Task: estimate the r²SCAN result for cubic lanthanum(III) oxide [Ia-3, no. 206].
Answer: orientation-averaged linear expansion coefficient α(300 K) 7.5 ppm/°C, average linear CTE (300–1000 K) 8.3 ppm/°C, mean linear CTE at room temperature (full QHA) 7.8 ppm/°C, Gruneisen constant at room temperature 1.35, thermal pressure coefficient at room temperature 2.6 MPa/K and volumetric expansion from zero-point vibrations relative to the static lattice 0.51 % of volume
As measured, La2O3 (hexagonal, P-3m1) has a linear thermal expansion coefficient of 11.9 10⁻⁶/K.

Task: estimate the r²SCAN result for La2TmInO6 [P21/c, no. 14].
Answer: m_e* (DOS) 0.58 m₀, effective density of states for electrons at room temperature 1.1e+19 cm⁻³, spacing of the two lowest CBs 0.33 eV, effective hole mass 1.6 m₀, valence band DOS mass 1.5 m₀ and effective valence band density of states (300 K) 4.8e+19 cm⁻³

Q: What does r2SCAN shifted to the HSE06 gap give for Pa2H4Te3 [C2/m, no. 12]?
A: The calculated absorption onset relative to the band gap is 0.22 eV, the energy at which direct absorption first reaches 10 per micrometre is 1.49 eV, the 589 nm absorption coefficient due to k-conserving transitions is 41 per μm and the ideal solar conversion efficiency of a 0.5 micron thick PV cell without phonon-assisted absorption is 25.9 %.

Q: What does r²SCAN give for BiMgO3 [P21/c, no. 14]?
A: The electric field gradient (EFG) V_zz at magnesium nuclei is -1.78 ×10²¹ V/m², the asymmetry parameter η of the Mg EFG tensor is 0.77, the Mg NQCC (absolute value) is 8.58 MHz and the highest Mg NQR frequency is 2.36 MHz.

Task: estimate the r²SCAN result for EuGe2-type calcium disilicide.
Answer: visible light transmission (VLT) through a 10 nm film 26 %, width of the hyperbolic region 0.04 eV and ⟨ε_2^inter⟩ (800–2500 nm) 3.0

Q: What does r²SCAN give for Ca2MgNi9 [R-3m]?
A: The Mg NQCC (absolute value) is 6.35 MHz and the highest Mg NQR frequency is 1.91 MHz.

Task: estimate the r2SCAN, with independent particles result for LaYO2 [R-3m].
Answer: film extinction coefficient at 365 nm 0.47 and film refractive index at 365 nm 1.43

Q: What does the study of a defect (r2SCAN+rVV10, against HSE06's band edges) give for Al on Sn's site in MgSnSb2 [I-42d]?
A: The ΔH_f of the defect at E_F = E_VBM + E_g/2 in its most favorable growth limit is 0.22 eV.